{"compound": "Sc6FeSe2(10-10) surface", "space_group": "P-62m", "system": "6.3 Å thick layer", "method": "PBEsol+DMFT", "electronic heat capacity coefficient γ [mJ/(mol K²)]": 27.603}
{"compound": "Ge2MoO7", "space_group": "P21/c", "method": "PET-MAD, harmonic, at constant volume, on a structure that the potential relaxed and DFT didn't", "harmonic heat capacity at 298 K by a learned potential [J/(mol K)]": 177}
{"compound": "KNbWO6", "space_group": "Ima2", "method": "self-consistent phonons (a learned potential corrected by r²SCAN+U, on DFT's structure as the potential relaxed it when warm)", "anharmonicity σ, without zero-point motion, at 600 K by SCPH in a potential corrected to r2SCAN+U": 0.41, "static frequency of the softest mode that doubles the cell at 600 K by SCPH in a potential corrected to r2SCAN+U [cm⁻¹]": 21, "static frequency of the lowest optical mode at Γ at 600 K by SCPH in a potential corrected to r2SCAN+U [cm⁻¹]": 22, "static frequency of the lowest optical mode at Γ, if it's polar, at 600 K by SCPH in a potential corrected to r2SCAN+U [cm⁻¹]": 22, "lowest static frequency in the superlattice at 600 K by SCPH in a potential corrected to r2SCAN+U [cm⁻¹]": 21, "vibrational entropy at 600 K by SCPH in a potential corrected to r2SCAN+U [J/(mol K)]": 331.2}
{"compound": "Fe5Ir", "space_group": "Cmmm", "method": "r²SCAN", "energy above hull [meV/atom]": 2, "cohesive energy [eV/atom]": 5.19, "states at Fermi level [per eV per atom]": 0.47, "unenhanced Sommerfeld coefficient [mJ/(mol K²)]": 6.72, "density [g/cm³]": 10.55, "formation energy with spin-orbit coupling [eV/atom]": -0.120}
{"compound": "Hf2Ni2Sn", "space_group": "Cmmm", "method": "PBEsol+DMFT", "electronic heat capacity coefficient γ [mJ/(mol K²)]": 7.060}
{"compound": "Rh3Pt8Cu2", "space_group": "P-1", "method": "r²SCAN", "energy above hull [meV/atom]": 49, "cohesive energy [eV/atom]": 5.40, "states at Fermi level [per eV per atom]": 1.40, "unenhanced Sommerfeld coefficient [mJ/(mol K²)]": 43.0, "density [g/cm³]": 17.68, "formation energy with spin-orbit coupling [eV/atom]": -0.049}
{"compound": "CuTiO3", "space_group": "P-1", "method": "r²SCAN", "isochoric heat capacity (50 K) [J/(mol K)]": 11.0, "isochoric heat capacity (100 K) [J/(mol K)]": 35.0, "isochoric heat capacity (200 K) [J/(mol K)]": 74.0, "isochoric heat capacity (298 K) [J/(mol K)]": 94.5, "isochoric heat capacity (600 K) [J/(mol K)]": 115.5, "isochoric heat capacity (1000 K) [J/(mol K)]": 121.0}
{"compound": "TaNb14Al", "space_group": "P4/mmm", "method": "r²SCAN", "energy above hull [meV/atom]": 25, "cohesive energy [eV/atom]": 6.39, "states at Fermi level [per eV per atom]": 1.20, "unenhanced Sommerfeld coefficient [mJ/(mol K²)]": 45.3, "density [g/cm³]": 8.73, "formation energy with spin-orbit coupling [eV/atom]": -0.042}
{"compound": "In5Sn2Bi4", "space_group": "P2/m", "method": "r²SCAN+rVV10", "energy above hull [meV/atom]": 112, "cohesive energy [eV/atom]": 2.68, "states at Fermi level [per eV per atom]": 0.38, "unenhanced Sommerfeld coefficient [mJ/(mol K²)]": 9.8, "density [g/cm³]": 8.30, "formation energy with spin-orbit coupling [eV/atom]": 0.082}
{"compound": "A15 Ta3Au", "space_group": "Pm-3n", "method": "PET-OMAD-S (machine-learned potential)", "lowest optical phonon at the zone centre (negative if imaginary) [cm⁻¹]": 71.47, "mean linear thermal expansion coefficient at 300 K [10⁻⁶/K]": 8.038, "mean Grüneisen parameter at 300 K": 2.018, "heat capacity at constant pressure at 300 K [J/(mol K)]": 98.60, "entropy at 298.15 K [J/(mol K)]": 168.12}
{"compound": "RhCu2Al4", "space_group": "Cmmm", "method": "GGA-PBEsol", "lowest optical phonon at the zone centre (negative if imaginary) [cm⁻¹]": 100.3, "mean linear thermal expansion coefficient at 300 K [10⁻⁶/K]": 11.00, "mean Grüneisen parameter at 300 K": 1.725, "heat capacity at constant pressure at 300 K [J/(mol K)]": 161.00, "entropy at 298.15 K [J/(mol K)]": 186.76}
{"compound": "Ta6VPt", "space_group": "Pm-3", "method": "r²SCAN", "energy above hull [meV/atom]": 16, "cohesive energy [eV/atom]": 7.53, "states at Fermi level [per eV per atom]": 0.82, "unenhanced Sommerfeld coefficient [mJ/(mol K²)]": 15.44, "density [g/cm³]": 16.06, "formation energy with spin-orbit coupling [eV/atom]": -0.272}
{"compound": "Rb2Li2SiO4", "space_group": "P-1", "method": "r²SCAN, quasi-harmonic to first order, at constant pressure, with the electrons' part, if any", "heat capacity at constant pressure at 300 K by r2SCAN [J/(mol K)]": 171.9}
{"compound": "Y4Rh7Sb6", "space_group": "Im-3m", "method": "r²SCAN", "energy above hull [meV/atom]": 0.0, "cohesive energy [eV/atom]": 5.07, "states at Fermi level [per eV per atom]": 0.47, "unenhanced Sommerfeld coefficient [mJ/(mol K²)]": 18.7, "density [g/cm³]": 8.97, "formation energy with spin-orbit coupling [eV/atom]": -0.954}
{"compound": "LaAu2", "space_group": "P6/mmm", "method": "r²SCAN", "energy above hull [meV/atom]": 0.0, "cohesive energy [eV/atom]": 4.48, "states at Fermi level [per eV per atom]": 0.72, "unenhanced Sommerfeld coefficient [mJ/(mol K²)]": 5.10, "density [g/cm³]": 12.14, "formation energy with spin-orbit coupling [eV/atom]": -0.901}
{"compound": "Y3CSe2", "space_group": "Immm", "method": "r²SCAN", "energy above hull [meV/atom]": 47, "cohesive energy [eV/atom]": 5.77, "states at Fermi level [per eV per atom]": 0.28, "unenhanced Sommerfeld coefficient [mJ/(mol K²)]": 3.96, "density [g/cm³]": 5.62}